DFT results

Crystal & Symmetry & Theory & Unit cell volume [Å³] & Number of atoms in the cell \\
\hline
In2GaBAs4 & Pmm2 & r2SCAN & 183.2 & 8 \\